{"compound": "BaPbTi2O6", "space_group": "Pmm2", "method": "GGA-PBEsol", "volume of the conventional unit cell (Z = 1) [Å³]": 125.7}
{"compound": "VWN", "space_group": "P4/nmm", "method": "GGA-PBE", "unit cell volume [Å³]": 67.17, "number of formula units Z": 2}
{"compound": "PtS", "space_group": "P42/mmc", "method": "revPBE", "cell volume V (Z = 2) [Å³]": 77.48}
{"compound": "MAB phase Mo2AlB2", "method": "GGA-PBEsol", "cell volume V [Å³]": 109.5, "number of atoms in the cell": 10}
{"compound": "B11 TiAu", "space_group": "P4/nmm", "method": "vdW-DF-cx", "conventional cell volume (Z = 2) [Å³]": 66.05}
{"compound": "CaOs2Ge2", "space_group": "I4/mmm", "method": "r²SCAN", "volume of the conventional unit cell (10 atoms) [Å³]": 180.6}
{"compound": "iron distannide (FeSn2)", "space_group": "P4/mmm", "method": "HSE", "cell volume (Z = 1) [Å³]": 64.27, "volume per atom [Å³]": 21.42}
{"compound": "VCoGe", "space_group": "P63/mmc", "method": "GGA-PBE", "cell volume V [Å³]": 75.78, "number of formula units Z": 2, "volume per atom [Å³]": 12.63}
{"compound": "FePTe", "space_group": "P21/c", "method": "GGA-PBEsol", "unit cell volume (Z = 4) [Å³]": 192.9, "volume per atom [Å³]": 16.08}
{"compound": "NbMoNi3Si", "space_group": "R3m", "method": "r²SCAN", "cell volume V (hexagonal axes, 18 atoms) [Å³]": 224.1, "volume per atom [Å³]": 12.45}
{"compound": "SrRuIrGa2", "space_group": "I-4m2", "method": "PET-OMat-S (machine-learned potential)", "unit cell volume [Å³]": 197.1, "number of formula units Z": 2}
{"compound": "Sn2GeN4", "space_group": "P21/m", "method": "r²SCAN", "conventional cell volume [Å³]": 212.4, "number of formula units Z": 2, "volume per atom [Å³]": 15.17}